Calculated properties

monoclinic CrPd6Au2 (C2/m, monoclinic); PBEsol+SOC (remark: another spin order may be lower); total magnetic moment per formula unit: 3.26 μB
cubic PuBi (plutonium bismuthide) (Fm-3m, cubic); r2SCAN+rVV10; net magnetic moment: 0.00 μB/formula unit
LiLa2Zn2 (P4/mbm); r²SCAN; net magnetic moment: 0.00 μB per formula unit
cubic Ca3ZnO (Pm-3m, cubic); r²SCAN; net moment per formula unit: 0.00 μB
orthorhombic SrCu3Si2 (Cmcm, orthorhombic); r²SCAN; total spin moment per formula unit: 0.00 μB
L12 UPb3; r²SCAN; magnetic moment: 0.00 μB per formula unit
monoclinic Mg17Mn3V5O25 (Cm, monoclinic); r2SCAN+U; magnetic moment: 0.00 μB/formula unit
monoclinic La2Ag2MgSe5 (C2/m, monoclinic); r2SCAN+rVV10; net magnetic moment: 0.00 μB per formula unit
cubic Cs2ThMoO6 (Fm-3m, cubic); HSE; magnetic moment per formula unit: 0.00 μB
orthorhombic UReB4 (Cmmm, orthorhombic); r²SCAN; magnetic moment per formula unit: 0.00 μB
cubic MnAu (Pm-3m, cubic); PW91; magnetic moment per formula unit: 0.00 μB
LaTmO3 (Pnma); HSE (remark: 4f moments left out); magnetic moment: 0.00 μB per formula unit
orthorhombic Ta4SnTe (Pmma, orthorhombic); GGA-PBE; total magnetic moment per formula unit: 0.00 μB
Gd3YO6 (Ia-3); r²SCAN; magnetic moment per formula unit: 0.00 μB
tetragonal Zn3In6P8 (I-4m2, tetragonal); r2SCAN+rVV10; magnetic moment: 0.00 μB per formula unit
orthorhombic LiCo2Ni5 (Fmm2, orthorhombic); r²SCAN; net magnetic moment: 7.07 μB/formula unit
Ca2TaMoO6 (P21/m); r2SCAN+U; total magnetic moment: 0.00 μB/formula unit
CaZnBr4 (I41/a); r2SCAN+rVV10; total magnetic moment: 0.00 μB/formula unit
cubic VPt (Pm-3m, cubic); GAM; magnetic moment: 2.73 μB per formula unit
CoFe7B4 (Amm2); OFR2 (remark: another spin order may be lower); magnetic moment: 14.22 μB per formula unit
orthorhombic SmBiS3 (Pnma, orthorhombic); r2SCAN+rVV10 (remark: 4f moments left out); magnetic moment: 0.00 μB per formula unit
rhombohedral HgSbF3 (R3m, rhombohedral); rev-vdW-DF2; net magnetic moment per formula unit: 0.00 μB
beta-iron monoboride (Pnma, orthorhombic); GGA-PBE; total magnetic moment per formula unit: 1.19 μB
orthorhombic LuNiSn (Pnma, orthorhombic); r²SCAN; total spin moment: 0.00 μB/formula unit